{"compound": "Y2Ni5Cu5", "space_group": "Pmmm", "method": "DFT (r2SCAN)", "reflectance (450 nm) [%]": 58, "reflectance (550 nm) [%]": 60, "reflectance (633 nm) [%]": 66, "reflectance (650 nm) [%]": 66}
{"compound": "MgInAlF6", "space_group": "P312", "system": "electrons in the conduction band", "method": "r2SCAN+SOC", "Seebeck coefficient at 900 K (doping 1e+18 per cm³) [μV/K]": -729, "Seebeck coefficient at 900 K (doping 1e+19 per cm³) [μV/K]": -531, "Seebeck coefficient at 900 K (doping 1e+20 per cm³) [μV/K]": -334, "Seebeck coefficient at 900 K (doping 1e+21 per cm³) [μV/K]": -150}
{"compound": "La4Sb2PTe", "space_group": "P2/m", "method": "r2SCAN+rVV10", "unscreened plasma energy of free electrons [eV]": 3.09, "least unscreened plasma energy over polarisations [eV]": 3.01, "lowest plasmon [eV]": 0.89, "width of clear window above plasmon [eV]": 0.19, "sunlight absorbed by an opaque piece [%]": 65, "daylight through a 10 nm film [%]": 44}
{"compound": "LaC2 in contact with AlGaN2(000-1)", "method": "r2SCAN with HSE06 band edges", "remark": "this method failed its lab check", "electron barrier [eV]": 1.90, "hole barrier [eV]": 2.29}
{"compound": "Ta2CSi", "space_group": "Pmn21", "method": "MACE-MPA-0 (machine-learned potential)", "remark": "without LO-TO splitting", "top optical phonon [cm-1]": 546}
{"compound": "alpha-quartz SiO2", "system": "Hf_Si–N_O center", "method": "hybrid DFT (HSE06)", "remark": "the host may rearrange around Hf_Si–N_O(+4); Hf_Si–N_O(+4) may not be converged; Hf_Si–N_O(+3) may not be converged", "transition level above valence band (+4/+3) [eV]": 0.01, "transition level below conduction band (+4/+3) [eV]": 7.77}
{"compound": "Sn4TiS4Se6", "space_group": "P3m1", "system": "under 1 GPa", "method": "r2SCAN+D3(BJ)", "lattice constant a [Å]": 3.699, "lattice constant c [Å]": 29.66, "density [g/cm³]": 5.315, "mean distance to the nearest neighbour [Å]": 2.603, "shortest distance from Sn to its first shell of neighbours [Å]": 2.580, "longest distance from Sn to its first shell of neighbours [Å]": 2.674}
{"compound": "Ba5La3S8", "space_group": "R-3m", "method": "r2SCAN+rVV10", "energy of formation [eV/atom]": -2.42}